DFT results

r²SCAN+rVV10 gives C₄H₃Cl₄O₄Rb in P1̄, No. 2 an electrons per atom (filled shells, Rb 4p) of 6.0, a band centre from the valence band top (filled shells, Rb 4p) of -8.42 eV, an electrons per atom (filled shells, H 1s) of 0.6, a band centre from the valence band top (filled shells, H 1s) of -6.46 eV, an electrons per atom (filled shells, C 2p) of 2.2 and a band centre from the valence band top (filled shells, C 2p) of -5.86 eV.
r2SCAN gives YSe₂ (yttrium selenide) in P2₁/c, No. 14 an elastic constant (C44) of 64.8 GPa, an elastic constant (C55) of 32.2 GPa, an elastic constant (C66) of 36.0 GPa, an elastic constant (C15) of -0.2 GPa, an elastic constant (C25) of 1.8 GPa and an elastic constant (C35) of 3.4 GPa.
r²SCAN+SOC gives negative charge carriers (e⁻) in MgGe₂O₅ in C2/c, No. 15 a Seebeck coefficient at 900 K (doping 1e+18 per cm³) of -493 μV/K, a Seebeck coefficient at 900 K (doping 1e+19 per cm³) of -297 μV/K and a Seebeck coefficient at 900 K (doping 1e+20 per cm³) of -124 μV/K.
r2SCAN predicts that intermetallic Pt₇Al in Fm3̄m, No. 225 (keeping the Ir₇Al lattice) has a calculated band gap of 0.0 eV.
r2SCAN gives SnGa₄Rh₈Mn₂Zr₃ in P3m1, No. 156 a net magnetic moment of 0.0 μB per atom.
rVV10 gives GeSe in I4/mmm (at 2 GPa) a lowest optical phonon at the zone centre (negative if imaginary) of -78.67 cm⁻¹.
r2SCAN gives intermetallic Mg₇InGa₅ in Imm2, No. 44 an electrons outside the atoms per formula unit of 0.14.
SOGGA11 gives ordered PbGe₀.₅Sn₀.₅ in Pmm2, No. 25 a volume of 35 Å³ per atom.
r2SCAN gives Hf2TcIr in Fm-3m a reflectance (450 nm) of 48 %, a reflectance (550 nm) of 54 %, a reflectance (633 nm) of 54 % and a reflectance (650 nm) of 53 %.
r2SCAN predicts that RhCu3Ga3 in P63/m has an interband ε2 (3 eV) of 16 and an interband ε2 (5 eV) of 9.3.
r2SCAN predicts that intermetallic VNiIr₂ in R3̄m, No. 166 has a field gradient Vzz (Ni) of -1.15 ×10²¹ V/m², a quadrupole coupling size (Ni) of 4.51 MHz and a highest NQR line (Ni) of 2.27 MHz.
r2SCAN gives intermetallic CaHf₂Ir₃ in P4/mmm, No. 123 a unscreened plasma energy of free electrons of 4.43 eV, a least unscreened plasma energy over polarisations of 3.51 eV, a lowest plasmon of 12.90 eV, a plasmonic quality −ε1/ε2 at 633 nm of 0.39, a sunlight absorbed by an opaque piece of 43 % and a daylight through a 10 nm film of 38 %.
r2SCAN predicts that intermetallic Li₂AgAl₂ in R3̄m, No. 166 has a field gradient Vzz (Al) of 0.79 ×10²¹ V/m², a field gradient's asymmetry (Al) of 0.00, a quadrupole coupling size (Al) of 2.80 MHz and a highest NQR line (Al) of 0.840 MHz.
r²SCAN+rVV10 gives Rb₂Te₂ (rubidium telluride) in P6̄2m, No. 189 a volume of 47 Å³ per atom.
r2SCAN predicts that intermetallic HfRhIn in Cmcm, No. 63 has a mean Bader charge (Hf) of 1.62 e, a mean Bader charge (Rh) of -1.57 e and a mean Bader charge (In) of -0.05 e.
r²SCAN+U predicts that Cd₂MnNbO₆ (cadmium manganese niobium oxide) in C2/m, No. 12 has an electron density of states mass of 3.0 m_e, an effective density of conduction states at 300 K of 1.3e+20 per cm³, a distance to the next conduction band of its spin of 0.88 eV, a hole mass of 1.2 m_e, a hole density of states mass of 2.6 m_e and an effective density of valence states at 300 K of 1.1e+20 per cm³.
r²SCAN+rVV10 gives In₂Ga₂O₁₁As₂ in P321, No. 150 a shear modulus of 48 GPa and a Young's modulus of 123 GPa.
r2SCAN gives Hf₃S₄ (hafnium sulfide) in Cmmm, No. 65 a volume of 19 Å³ per atom.
HSE06 predicts that C₁₁H₁₄O₅ in P2₁, No. 4 has a calculated least direct gap of 4.67 eV and a calculated band gap with spin-orbit coupling of 4.67 eV.
DSH gives AgAuAl2S4 in P3m1 (1 + 1 superlattice) a calculated band gap of 2.7 eV.
r2SCAN gives TiMgSiO₅ in Cc, No. 9 (for T = 600 K) a lattice thermal conductivity of 2.8 W/(m K), an isotopically pure lattice thermal conductivity of 2.8 W/(m K), a lattice thermal conductivity in 100 nm grains of 2.6 W/(m K), a lattice thermal diffusivity of 0.84 mm²/s, an isochoric heat capacity of 3.31 MJ/(m³ K) and a heat capacity weighted anharmonic linewidth percent of frequency of 7.3.
r2SCAN gives intermetallic MgZr₂Rh in P4mm, No. 99 (+0.5% axial strain in the [110] direction) a lowest optical phonon at the zone centre (negative if imaginary) of 125.0 cm⁻¹.
PBEsol predicts that Rb2CoF4 in I4/mmm (spins ferromagnetic) has a formation energy of -2.3 eV per atom.
r2SCAN predicts that intermetallic Ti₂RhPt₅ in Pbam, No. 55 has a field gradient Vzz (Ti) of 0.08 ×10²¹ V/m², a field gradient's asymmetry (Ti) of 0.24, a quadrupole coupling size (Ti) of 0.487 MHz, a highest NQR line (Ti) of 0.104 MHz and a field gradient Vzz (Rh) of -3.47 ×10²¹ V/m².